Calculated properties

r²SCAN+U predicts that nickel orthosilicate (Ni2SiO4) (space group Fd-3m) has a shortest Si–O distance of 1.66 Å and a shortest Ni–O distance of 2.07 Å. r²SCAN+rVV10 gives SnPuBr5 (space group P2_1/m) a shortest Pu–Br distance of 2.87 Å and a shortest Sn–Br distance of 2.88 Å. r2SCAN predicts that CuPtCaGe2 (space group I-4m2) has a shortest Cu–Ge distance of 2.47 Å, a shortest Pt–Ge distance of 2.47 Å and a shortest Ca–Ge distance of 3.24 Å. r2SCAN gives ditantalum silicide (Ta2Si) (space group I4/mcm) a minimum Si–Si interatomic distance of 2.52 Å and a shortest Ta–Si distance of 2.63 Å.